DFT results

Calculations on Hf2SnS3Se3 in No. 156 with rVV10 yield a lattice parameter a of 3.755 Å, a c of 18.06 Å, a density of 6.090 g/cm^3 and a mean nearest-neighbour distance of 2.648 Å.

Calculations on S vacancy in Cu2MoS4 in P-42m with r²SCAN+rVV10 with HSE06 band edges yield a zero-phonon line for electron capture in charge state +1 of 1.37 eV, a Franck–Condon shift for electron capture at charge +1 of 0.26 eV, an average phonon energy ⟨ħω⟩ for electron trapping at a defect of charge +1 of 14 meV, a lower limit of the Huang-Rhys parameter for electron capture at q = +1 of 19.3, a classical NMP barrier (e⁻ capture, initial charge state +1) of 1.17 eV and an emission peak energy for radiative electron capture in charge state +1 of 1.11 eV.

With HSE06 hybrid DFT, we obtain for the nitrogen interstitial (N_{i}) in a-Al2HfO5 (mean across sites) (remark: this method missed its lab check; a learned potential made the glass) a vertical level position in the gap measured from EV, charge change -1 to 0 of 0.66 eV, a vertical transition level (-1 → 0), depth below the conduction band minimum of 5.07 eV, a vertical level position in the gap measured from EV, charge change -2 to -1 of 0.53 eV, a vertical transition level (-2 → -1), depth below the conduction band minimum of 5.20 eV, a vertical level position in the gap measured from EV, charge change -2 to -3 of 4.55 eV and a vertical transition level (-2 → -3), depth below the conduction band minimum of 1.18 eV.

Calculations on Fm-3m Al(100) on P21212 Pd7Se4(100) with r²SCAN+rVV10 yield a work of separation (WoS) of 3.21 J/m2, a shortest interfacial contact distance of 2.35 Å and a contact potential difference (CPD) of -0.459 eV.

Calculations on intermetallic YPd2Al3 in No. 191 with DFT (PBEsol) yield a bulk modulus B0 of 124 GPa.

With r²SCAN+rVV10, we obtain for a-GeSiSe (atomic ratio Ge:Si:Se = 44:22:34) (remark: a learned potential made the glass; this method failed its lab check; its conductivities tend to be low) a κAF(600 K) of 0.256 W/m-K.

With r²SCAN+U, we obtain for AgCuF4 in C2/c an E_above_hull of 66 meV atom⁻¹ and a density of 5.63 g/cm^3.

With r2SCAN meta-GGA, we obtain for intermetallic MgRh4Zn3 in No. 166 an interband ε2 at 0.5 eV of 43, an interband ε2 at 0.75 eV of 24, an interband ε2 at 1 eV of 17, an interband ε2 at 1.25 eV of 11, an interband ε2 at 1.5 eV of 8.5 and an interband ε2 at 2 eV of 9.6.

Calculations on Ba2RhPd in P63/mmc with rev-vdW-DF2 (remark: the magnetic order is undecided) yield a net spin moment of 0.11 μ_B/atom.

Calculations on zirconium indium nitride (Zr3InN) in No. 221 with r2SCAN meta-GGA yield a net spin moment of 0.00 μ_B/atom.

With r²SCAN+rVV10, we obtain for C7H6ClNS in P-1 an elastic stiffness C45 of 2.3 GPa, an elastic stiffness C46 of 1.3 GPa and an elastic stiffness C56 of -0.7 GPa.

Calculations on intermetallic Mg5Ga2Al in No. 194 with r2SCAN meta-GGA yield a resistivity–mean free path product along the worst axis of 28.1 ×10⁻¹⁶ Ω m².